First-principles data

Task: estimate the r²SCAN result for Hf4ZrN5 (space group R-3m).
Answer: calculated band gap 0.00 eV

Task: estimate the r2SCAN+rVV10 result for Ag3AsS4 (space group Pmn21).
Answer: calculated band gap 0.96 eV

Q: What does DD-RSH-CAM give for Ag2CuLiCl4 (space group Fmm2)?
A: The calculated band gap is 4.58 eV.

Q: What does HSE give for SnGdN (space group P4/nmm) (2 GPa)?
A: The calculated band gap is 0.00 eV.

Q: What does GW (G0W0 from r2SCAN) give for GaSbO4 (space group C2/m) (+1.5% shear deformation between [010] and [001])?
A: The calculated band gap is 3.73 eV.

Task: estimate the r2SCAN+rVV10 result for Sn4LiSe5 (space group C2/m).
Answer: calculated band gap 0.00 eV

Task: estimate the r²SCAN result for ZnRh2Ba2 (space group Immm).
Answer: calculated band gap 0.00 eV

Task: estimate the r²SCAN result for Sc2GeN (space group R-3m).
Answer: calculated band gap 0.00 eV

Q: What does r²SCAN give for Mn2Pu (space group R-3m)?
A: The calculated band gap is 0.00 eV.

Q: What does HSE give for U2AgRb2S6 (space group C2/m)?
A: The calculated band gap is 0.53 eV.

Q: What does HSE give for PdBa4SBr2 (space group P2/m)?
A: The calculated band gap is 0.00 eV.

Q: What does r2SCAN0 give for Ba4B11O20F (space group Cmc21) (structure relaxed at the r²SCAN level)?
A: The calculated band gap is 7.74 eV.